First-principles data

We ran r2SCAN meta-GGA on Sn<sub>3</sub>Mg<sub>4</sub>GeSb<sub>8</sub> (P1, No. 1) and found that its cell volume V is 543.5 Å³, its number of atoms in the cell is 16 and its volume per atom is 33.97 Å³.

We ran r2SCAN meta-GGA on LaCuSi (P63/mmc) and found that its cell volume V (6 atoms) is 128.9 Å³ and its volume per atom is 21.49 Å³.